## Nb$_5$Bi (space group Cmmm)
r²SCAN, from the optical spectrum results
plasma frequency ω$_p$ of the free electrons: 3.65 eV

## Hf$_6$C$_5$N (space group C2/m)
r²SCAN, from the optical spectrum results
plasma frequency ω$_p$ of the free electrons: 4.59 eV

## Sc$_2$CoIn (space group P4/mmm)
r²SCAN+rVV10, from the optical spectrum results
plasma frequency ω$_p$ of the free electrons: 4.06 eV

## Zr$_{21}$S$_8$ (space group I4/m)
r²SCAN, from the optical spectrum results
plasma frequency ω$_p$ of the free electrons: 2.15 eV

## BaPd (space group Cmcm)
r²SCAN, from the optical spectrum results
plasma frequency ω$_p$ of the free electrons: 1.68 eV

## tricopper silicide (space group P6$_3$/mmc)
r²SCAN, from the optical spectrum results
plasma frequency ω$_p$ of the free electrons: 7.42 eV

## ZrSb (space group Cmcm)
r²SCAN, from the optical spectrum results
plasma frequency ω$_p$ of the free electrons: 2.17 eV

## Zr$_2$Co$_{21}$B$_6$ (space group Fm$\bar{3}$m)
r²SCAN, from the optical spectrum results
plasma frequency ω$_p$ of the free electrons: 2.76 eV

## Zr$_3$TaN$_2$ (space group R$\bar{3}$m)
r²SCAN, from the optical spectrum results
plasma frequency ω$_p$ of the free electrons: 4.01 eV

## LiMgZr (space group P4/nmm)
r²SCAN, from the optical spectrum results
plasma frequency ω$_p$ of the free electrons: 3.87 eV

## Nb$_8$Mo (space group Fmmm)
r²SCAN+rVV10, from the optical spectrum results
plasma frequency ω$_p$ of the free electrons: 6.81 eV